Computed values

We ran PET-OMAD-S (machine-learned potential) on MoAs in I41md and found that its cell volume (Z = 4) is 127.0 Å³ and its volume per atom is 15.87 Å³.

We ran LDA on α-Ta2C in P-3m1 and found that its cell volume (3 atoms) is 39.87 Å³.

When Ba2ZnAsBi in Cmc21 is calculated with PET-OMat-S (machine-learned potential), the cell volume is 713.5 Å³ and the number of formula units Z is 4.

When Ni2MnO3 in Fm-3m is calculated with HSE06, the cell volume is 2093 Å³, the number of formula units Z is 36 and the volume per atom is 9.690 Å³.

We ran EAM (force field) on Co3PtPd8Ni4 in R3m and found that its cell volume (hexagonal axes, Z = 3) is 643.2 Å³ and its volume per atom is 13.40 Å³.

We ran SCAN on NiAs-type PtBi in P63/mmc and found that its cell volume (4 atoms) is 89.15 Å³.

We ran r²SCAN+rVV10 on AgBr in P-421m and found that its cell volume (Z = 4) is 193.5 Å³.

We ran HSE12+SOC on CsCl-type MgLa and found that its cell volume is 63.77 Å³, its number of formula units Z is 1 and its volume per atom is 31.89 Å³.